Calculated properties

Q: What does GFN1-xTB (tight binding) give for SiC (P3m1)?
A: The unit-cell volume (10 atoms) is 112.9 Å³ and the volume per atom is 11.29 Å³.

Task: estimate the SevenNet-0 (machine-learned potential) result for Ta5Nb4Pd (P4/mmm).
Answer: unit cell volume 179.6 Å³, number of atoms in the cell 10 and volume per atom 17.96 Å³

Q: What does DFT-r2SCAN give for SrFe$_{2}$O$_{4}$ (No. 8)?
A: The volume of the unit cell (28 atoms) is 405.2 Å³ and the volume per atom is 14.47 Å³.

Q: What does DFT-PBEsol give for B1 MgS?
A: The cell volume is 138.9 Å³ and the number of atoms in the cell is 8.

Task: estimate the WC result for Pt3Ag (I4/mmm).
Answer: conventional cell volume 124.0 Å³ and number of formula units Z 2

Task: estimate the rSCAN result for Ni$_{3}$PdSi$_{4}$ (No. 6).
Answer: volume of the conventional unit cell 101.5 Å³ and number of formula units Z 1

Q: What does r2SCAN+D3(BJ) give for In$_{2}$Ga$_{2}$SSe$_{3}$ (No. 8)?
A: The volume of the conventional unit cell (16 atoms) is 418.3 Å³.

Q: What does DFT-PBEsol give for Hf$_{3}$N$_{4}$ (No. 166)?
A: The cell volume V (hexagonal axes) is 245.6 Å³ and the number of formula units Z is 3.

Q: What does r2SCAN+D3(BJ) give for Ti$_{2}$Cl$_{3}$Br$_{3}$ (No. 38)?
A: The conventional cell volume is 414.4 Å³, the number of atoms in the cell is 16 and the volume per atom is 25.90 Å³.

Task: estimate the DFT-r2SCAN result for Ba7CaTa32O88 (P312).
Answer: volume of the conventional unit cell 1713 Å³ and number of formula units Z 1

Task: estimate the DFT-HSE06 result for K$_{2}$MnO$_{2}$ (No. 71).
Answer: unit cell volume 164.0 Å³ and number of formula units Z 2

Q: What does DFT-PBEsol give for Ru$_{3}$Ta$_{3}$Ni$_{2}$ (No. 99)?
A: The volume of the unit cell (Z = 1) is 114.0 Å³.